{"compound": "AlC3Ta4 MAX phase", "method": "PBEsol+DMFT at 600 K with a fixed double counting", "proportion of states on the magnetic ions at the poorer edge of the DMFT band gap, defined as 0 if the gap is absent or set by a broad band [%]": 0.00, "electronic heat capacity coefficient by DMFT [mJ/(mol K²)]": 7.04}
{"compound": "Fe16MnSi8Ti7", "space_group": "Fm-3m", "method": "r²SCAN, harmonic, at constant volume", "r2SCAN harmonic phonon heat capacity at 298 K [J/(mol K)]": 675}
{"compound": "Ge7MgRh3", "space_group": "R-3c", "method": "r2SCAN", "E_above_hull [meV per atom]": 88, "E_coh per atom [eV per atom]": 4.39, "density of states at the Fermi level [per eV per atom]": 0.22, "γ_band [mJ/(mol K²)]": 5.7, "crystal density [g/cc]": 7.70}
{"compound": "HfTi2S6", "space_group": "P-31m", "method": "r²SCAN+rVV10", "CV at 50 K [J/(mol K)]": 41.4, "CV at 100 K [J/(mol K)]": 105.3, "CV at 200 K [J/(mol K)]": 176.4, "CV at 298 K [J/(mol K)]": 200.7, "CV at 600 K [J/(mol K)]": 217.8, "CV at 1000 K [J/(mol K)]": 222.3}
{"compound": "AgO4Pd2", "space_group": "C2/m", "method": "r2SCAN", "E_above_hull [meV per atom]": 123, "E_coh per atom [eV per atom]": 3.56, "density of states at the Fermi level [per eV per atom]": 0.44, "γ_band [mJ/(mol K²)]": 7.35, "crystal density [g/cc]": 6.70}
{"compound": "ordered W0.5Mo0.5Se1.5S0.5", "space_group": "P3m1", "method": "r²SCAN+rVV10", "CV at 50 K [J/(mol K)]": 13.5, "CV at 100 K [J/(mol K)]": 36.6, "CV at 200 K [J/(mol K)]": 60.0, "CV at 298 K [J/(mol K)]": 67.2, "CV at 600 K [J/(mol K)]": 72.9, "CV at 1000 K [J/(mol K)]": 74.1}
{"compound": "SnV", "space_group": "P6/mmm", "method": "PBEsol+DMFT", "Sommerfeld coefficient [mJ/(mol K²)]": 7.376}
{"compound": "Al3Au2PdZr3", "space_group": "P-62m", "method": "r2SCAN", "E_above_hull [meV per atom]": 0.0, "E_coh per atom [eV per atom]": 5.09, "density of states at the Fermi level [per eV per atom]": 0.31, "γ_band [mJ/(mol K²)]": 6.66, "crystal density [g/cc]": 8.66, "formation enthalpy with spin-orbit coupling [eV per atom]": -0.811}
{"compound": "CoY2Zn2", "space_group": "C2/m", "method": "r2SCAN", "E_above_hull [meV per atom]": 74, "E_coh per atom [eV per atom]": 3.44, "density of states at the Fermi level [per eV per atom]": 0.63, "γ_band [mJ/(mol K²)]": 7.40, "crystal density [g/cc]": 6.01}
{"compound": "rocksalt scandium monoantimonide (ScSb)", "space_group": "Fm-3m", "method": "PET-OMAD-S (machine-learned potential)", "remark": "doubtful: differences from other cells or methods may come from unequal k-meshes, smearings or other settings", "αV/3 (300 K) [ppm/°C]": 13.97, "macroscopic Grüneisen parameter at room temperature": 1.766, "Cp (300 K) [J/(mol K)]": 48.52, "entropy (298.15 K) [J/(mol K)]": 70.32}
{"compound": "amorphous BCN (atomic ratio B:C:N = 25:65:10, mass density 2.802 g cm⁻³)", "method": "r²SCAN+rVV10", "remark": "a learned potential made the glass", "S_vib at room temperature [k_B per atom]": 0.629, "zero-point vibrational energy (ZPVE) [meV per atom]": 155}
{"compound": "Li4O5W", "space_group": "P-1", "method": "r2SCAN", "phonon entropy Sph(50 K) [J/(mol K)]": 8, "phonon entropy Sph(100 K) [J/(mol K)]": 31, "phonon entropy Sph(200 K) [J/(mol K)]": 98, "phonon entropy Sph(298 K) [J/(mol K)]": 163, "phonon entropy Sph(600 K) [J/(mol K)]": 310, "phonon entropy Sph(1000 K) [J/(mol K)]": 431}
{"compound": "Nb3Rh", "space_group": "Fm-3m", "system": "(110) surface, 4.5 Å film", "method": "PBEsol+DMFT", "Sommerfeld coefficient [mJ/(mol K²)]": 8.288}
{"compound": "CoCr3", "space_group": "Pmmm", "method": "PBEsol+DMFT", "Sommerfeld coefficient [mJ/(mol K²)]": 15.016}
{"compound": "AlCo3", "space_group": "Fm-3m", "method": "r2SCAN", "E_above_hull [meV per atom]": 43, "E_coh per atom [eV per atom]": 4.67, "density of states at the Fermi level [per eV per atom]": 0.71, "γ_band [mJ/(mol K²)]": 6.72, "crystal density [g/cc]": 7.48}
{"compound": "Fe2Mo4Si5", "space_group": "Ibam", "method": "r2SCAN", "E_above_hull [meV per atom]": 58, "E_coh per atom [eV per atom]": 5.35, "density of states at the Fermi level [per eV per atom]": 0.67, "γ_band [mJ/(mol K²)]": 17.3, "crystal density [g/cc]": 7.28}
{"compound": "Ni2SeTe2(001) slab", "space_group": "P-1", "system": "5.0 Å film", "method": "PBEsol+DMFT", "Sommerfeld coefficient [mJ/(mol K²)]": 12.180}
{"compound": "Au6Ba2CuGa", "space_group": "R-3m", "method": "r2SCAN", "E_above_hull [meV per atom]": 47, "E_coh per atom [eV per atom]": 3.67, "density of states at the Fermi level [per eV per atom]": 0.37, "γ_band [mJ/(mol K²)]": 8.7, "crystal density [g/cc]": 10.98, "formation enthalpy with spin-orbit coupling [eV per atom]": -0.527}
{"compound": "BiCuSn", "space_group": "F-43m", "method": "r2SCAN", "E_above_hull [meV per atom]": 162, "E_coh per atom [eV per atom]": 2.98, "density of states at the Fermi level [per eV per atom]": 0.35, "γ_band [mJ/(mol K²)]": 2.46, "crystal density [g/cc]": 8.91, "formation enthalpy with spin-orbit coupling [eV per atom]": 0.190}
{"compound": "Fe9Nb2Y", "space_group": "R-3m", "method": "r2SCAN", "E_above_hull [meV per atom]": 7, "E_coh per atom [eV per atom]": 4.93, "density of states at the Fermi level [per eV per atom]": 0.59, "γ_band [mJ/(mol K²)]": 16.7, "crystal density [g/cc]": 7.68}
{"compound": "Au3CaSi", "space_group": "P4/nmm", "method": "r2SCAN", "E_above_hull [meV per atom]": 5, "E_coh per atom [eV per atom]": 3.96, "density of states at the Fermi level [per eV per atom]": 0.41, "γ_band [mJ/(mol K²)]": 4.75, "crystal density [g/cc]": 10.74, "formation enthalpy with spin-orbit coupling [eV per atom]": -0.567}
{"compound": "InPd4SnSr2", "space_group": "P-3m1", "method": "r2SCAN", "E_above_hull [meV per atom]": 21, "E_coh per atom [eV per atom]": 3.92, "density of states at the Fermi level [per eV per atom]": 0.47, "γ_band [mJ/(mol K²)]": 8.88, "crystal density [g/cc]": 7.24, "formation enthalpy with spin-orbit coupling [eV per atom]": -0.710}
{"compound": "Co3Hf2Sc2", "space_group": "R-3m", "method": "r2SCAN", "E_above_hull [meV per atom]": 152, "E_coh per atom [eV per atom]": 5.18, "density of states at the Fermi level [per eV per atom]": 0.46, "γ_band [mJ/(mol K²)]": 7.63, "crystal density [g/cc]": 8.63, "formation enthalpy with spin-orbit coupling [eV per atom]": -0.194}
{"compound": "Al6Nb", "space_group": "C2/m", "system": "-1.6% uniaxial strain along [001]", "method": "PBEsol+DMFT", "Sommerfeld coefficient [mJ/(mol K²)]": 8.253}